First-principles data

Q: What does DFT-r2SCAN give for Ga3AlN4 (I-42m) (-1.5% uniaxial strain along [001])?
A: The lattice parameter a is 4.496 Å, the lattice constant c is 8.802 Å, the density is 5.454 g cm⁻³, the mean NN distance is 1.909 Å, the smallest first-neighbour distance of aluminum is 1.884 Å and the d<sub>max</sub> from Al to its first coordination shell is 1.884 Å.